Computed values

When SnW₂O₈ in #13 is calculated with r²SCAN, the specific heat at constant volume at 298 K is 0.319 kJ/(kg K).